DFT results

crystal	symmetry	system	functional	result
tetragonal potassium iridium fluoride (K3IrF8)	I4/mmm	-	r2SCAN meta-GGA	hole mass (in the ab plane) 28 m_e
orthorhombic nickel gallium boride (Ni6GaB2)	Immm	-	r2SCAN meta-GGA	formation energy -0.27 eV/atom
orthorhombic gadolinium antimonide (GdSb2)	Cmce	Mössbauer hyperfine parameters of 121Sb	r2SCAN+rVV10	mean isomer shift against InSb -0.44 mm/s
monoclinic Cu2CsICl2	P21/m	-	r2SCAN+rVV10	quadrupole coupling size (Cu) 14.8 MHz; highest NQR line (Cu) 7.94 MHz; field gradient Vzz (I) 25.6 ×10²¹ V/m²; field gradient's asymmetry (I) 0.53; quadrupole coupling size (I) 426 MHz; highest NQR line (I) 122 MHz